Calculated properties

When monoclinic Ba2V3O9 (P21) (+2.25% uniaxial strain along [001], other dimensions held) is calculated with HSE06, the calculated energy gap is 2.89 eV.
We ran HSE06 on tetragonal CaBeZn2S4 (I-42m) and found that its calculated energy gap is 3.50 eV.